trigonal InBPSb [P3m1] | HSE06 | volume of the unit cell (4 atoms): 86.43 Å³
TaSe2H [Cm] | SevenNet-0+D3(BJ) (machine-learned potential) | volume of the unit cell: 145.4 Å³ | number of atoms in the cell: 8 | volume per atom: 18.17 Å³